{"formula": "GdPd2Cd", "sg": "#194", "xc": "r2SCAN meta-GGA", "energy above hull [meV/atom]": 0.0, "cohesive energy [eV/atom]": 4.05, "states at Fermi level [per eV per atom]": 0.43, "unenhanced Sommerfeld coefficient [mJ/(mol K²)]": 4.08, "density [g/cm³]": 9.87}
{"formula": "BaIr2Si2", "sg": "I4/mmm", "xc": "r2SCAN meta-GGA", "energy above hull [meV/atom]": 57, "cohesive energy [eV/atom]": 6.03, "states at Fermi level [per eV per atom]": 0.20, "unenhanced Sommerfeld coefficient [mJ/(mol K²)]": 2.40, "density [g/cm³]": 9.35, "formation energy with spin-orbit coupling [eV/atom]": -0.878}
{"formula": "ZnCrIrO6", "sg": "#102", "xc": "r2SCAN meta-GGA", "energy above hull [meV/atom]": 135, "cohesive energy [eV/atom]": 4.60, "states at Fermi level [per eV per atom]": 0.12, "unenhanced Sommerfeld coefficient [mJ/(mol K²)]": 2.61, "density [g/cm³]": 7.33, "formation energy with spin-orbit coupling [eV/atom]": -1.376}
{"formula": "Zr2CoCuZn", "sg": "#11", "xc": "r2SCAN meta-GGA", "energy above hull [meV/atom]": 92, "cohesive energy [eV/atom]": 4.50, "states at Fermi level [per eV per atom]": 0.70, "unenhanced Sommerfeld coefficient [mJ/(mol K²)]": 8.25, "density [g/cm³]": 7.57}
{"formula": "SrLa2GaN", "sg": "#123", "xc": "r²SCAN+rVV10", "energy above hull [meV/atom]": 54, "cohesive energy [eV/atom]": 4.51, "states at Fermi level [per eV per atom]": 0.53, "unenhanced Sommerfeld coefficient [mJ/(mol K²)]": 6.20, "density [g/cm³]": 5.69}
{"formula": "PtAlRhO6", "sg": "P-31c", "xc": "r2SCAN meta-GGA", "energy above hull [meV/atom]": 81, "cohesive energy [eV/atom]": 4.90, "states at Fermi level [per eV per atom]": 0.21, "unenhanced Sommerfeld coefficient [mJ/(mol K²)]": 4.41, "density [g/cm³]": 7.91, "formation energy with spin-orbit coupling [eV/atom]": -1.379}
{"formula": "Ni9Ge2Sb", "sg": "#123", "xc": "r2SCAN meta-GGA", "energy above hull [meV/atom]": 17, "cohesive energy [eV/atom]": 4.54, "states at Fermi level [per eV per atom]": 0.32, "unenhanced Sommerfeld coefficient [mJ/(mol K²)]": 9.1, "density [g/cm³]": 9.54, "formation energy with spin-orbit coupling [eV/atom]": -0.187}
{"formula": "Pd2Pt12B5", "sg": "#12", "xc": "r2SCAN meta-GGA", "energy above hull [meV/atom]": 55, "cohesive energy [eV/atom]": 5.85, "states at Fermi level [per eV per atom]": 0.51, "unenhanced Sommerfeld coefficient [mJ/(mol K²)]": 23.0, "density [g/cm³]": 16.6, "formation energy with spin-orbit coupling [eV/atom]": -0.169}
{"formula": "LaYMg6", "sg": "#187", "xc": "r2SCAN meta-GGA", "energy above hull [meV/atom]": 40, "cohesive energy [eV/atom]": 2.37, "states at Fermi level [per eV per atom]": 0.84, "unenhanced Sommerfeld coefficient [mJ/(mol K²)]": 15.84, "density [g/cm³]": 2.95}
{"formula": "Fe3Ir3Si2", "sg": "#160", "xc": "r2SCAN meta-GGA", "energy above hull [meV/atom]": 79, "cohesive energy [eV/atom]": 5.96, "states at Fermi level [per eV per atom]": 0.49, "unenhanced Sommerfeld coefficient [mJ/(mol K²)]": 9.12, "density [g/cm³]": 12.99, "formation energy with spin-orbit coupling [eV/atom]": -0.355}
{"formula": "V3W5", "sg": "#123", "xc": "r2SCAN meta-GGA", "energy above hull [meV/atom]": 2, "cohesive energy [eV/atom]": 6.82, "states at Fermi level [per eV per atom]": 0.47, "unenhanced Sommerfeld coefficient [mJ/(mol K²)]": 8.96, "density [g/cm³]": 15.03, "formation energy with spin-orbit coupling [eV/atom]": -0.081}
{"formula": "Ba6Rh2PdAg", "sg": "#146", "xc": "r2SCAN meta-GGA", "energy above hull [meV/atom]": 71, "cohesive energy [eV/atom]": 3.24, "states at Fermi level [per eV per atom]": 0.68, "unenhanced Sommerfeld coefficient [mJ/(mol K²)]": 16.1, "density [g/cm³]": 5.23}
{"formula": "Ca3TiNb3N8", "sg": "R-3m", "xc": "r2SCAN meta-GGA", "energy above hull [meV/atom]": 41, "cohesive energy [eV/atom]": 5.94, "states at Fermi level [per eV per atom]": 0.17, "unenhanced Sommerfeld coefficient [mJ/(mol K²)]": 5.9, "density [g/cm³]": 4.95}
{"formula": "Zr3TaCr8", "sg": "#160", "xc": "r2SCAN meta-GGA", "energy above hull [meV/atom]": 147, "cohesive energy [eV/atom]": 4.26, "states at Fermi level [per eV per atom]": 0.49, "unenhanced Sommerfeld coefficient [mJ/(mol K²)]": 13.9, "density [g/cm³]": 8.18, "formation energy with spin-orbit coupling [eV/atom]": 0.144}
{"formula": "YPd5Si", "sg": "P4/mmm", "xc": "r2SCAN meta-GGA", "energy above hull [meV/atom]": 0.0, "cohesive energy [eV/atom]": 5.02, "states at Fermi level [per eV per atom]": 0.14, "unenhanced Sommerfeld coefficient [mJ/(mol K²)]": 2.24, "density [g/cm³]": 9.44}
{"formula": "Sc3PdC4", "sg": "#71", "xc": "r2SCAN meta-GGA", "energy above hull [meV/atom]": 75, "cohesive energy [eV/atom]": 6.33, "states at Fermi level [per eV per atom]": 0.25, "unenhanced Sommerfeld coefficient [mJ/(mol K²)]": 4.80, "density [g/cm³]": 5.11}